Calculated properties

DFT (PBEsol) run on Mn2P2O7 (space group P21/c) finished: unit cell volume = 248.4 Å³, number of atoms in the cell = 22
optB88-vdW run on CMo₂NTi₂ (space group No. 44) finished: unit cell volume = 151.3 Å³, number of atoms in the cell = 12
PET-OMat-S (machine-learned potential) run on pyrite-type Se₂Zn (space group No. 205) finished: unit cell volume (Z = 4) = 259.6 Å³, volume per atom = 21.64 Å³
r2SCAN+rVV10 run on K₂LiGaBi₂ intermetallic (space group No. 72) finished: unit cell volume = 750.0 Å³, number of formula units Z = 4
DFT-LDA run on LuNiBC (space group P4/nmm) finished: unit cell volume (Z = 2) = 87.00 Å³
r2SCAN+U+rVV10 run on Rb3HgMn2Cl9 (space group P-3m1) finished: unit cell volume (Z = 1) = 398.6 Å³
r2SCAN meta-GGA run on CuPd₃Ni₄ intermetallic (space group No. 166) finished: unit cell volume (hexagonal axes) = 303.0 Å³, number of formula units Z = 3, volume per atom = 12.62 Å³
HISS run on Co₂Al₃ intermetallic (space group No. 164) finished: unit cell volume = 64.72 Å³, number of formula units Z = 1
r2SCAN+D3(BJ) run on Bi2Te3 (space group Cm) finished: unit cell volume = 353.8 Å³, number of atoms in the cell = 10
DFT (PBEsol) run on K5Cl3Br2 (space group Immm) finished: unit cell volume = 639.2 Å³, number of formula units Z = 2
MACE-MPA-0 (machine-learned potential) run on ScNi₅ intermetallic (space group No. 191) finished: unit cell volume = 77.60 Å³, number of formula units Z = 1
HSE06 hybrid DFT run on LiInTe₂ (lithium indium telluride) (space group No. 164) finished: unit cell volume (4 atoms) = 107.6 Å³
r2SCAN meta-GGA run on Ag7Al3 (space group C2/m) finished: unit cell volume (Z = 2) = 330.6 Å³, volume per atom = 16.53 Å³
PET-OMat-S (machine-learned potential) run on Ta₃Fe₂ intermetallic (space group No. 139) finished: unit cell volume (10 atoms) = 155.2 Å³
r2SCAN+U+rVV10 run on AlCl₂CrO₂ (space group No. 25) finished: unit cell volume = 91.74 Å³, number of atoms in the cell = 6
r2SCAN+rVV10 run on Rb₂CuTaTe₄ (rubidium copper tantalum telluride) (space group No. 70) finished: unit cell volume = 2309 Å³, number of formula units Z = 8